First-principles data

orthorhombic dysprosium orthoaluminate; DFT (r2SCAN); effective LO phonon energy ħω_LO 78 meV
melt-quenched amorphous Sb36As28Se36; r2SCAN+rVV10 (remark: a learned potential made the glass; its conductivities tend to be high); k_min(300 K) in the Cahill-Pohl model 0.29 W/(m·K); high-T Cahill-Watson-Pohl minimum thermal conductivity 0.30 W/(m·K); longitudinal sound velocity 2.47 km/s; shear wave speed 1.32 km/s
CdZnTe2(112) [zincblende (110)]/CaO2H2(0001) interface; r2SCAN+rVV10; work of separation per unit area 0.174 J/m^2; shortest interatomic distance across the interface 2.79 Å; potential step due to the interface dipole 0.204 eV
Cr2AlC(0001)/LaTaO4(001) interface; r2SCAN+rVV10 (remark: this method failed a lab check: work of separation); work of separation per unit area 1.72 J/m^2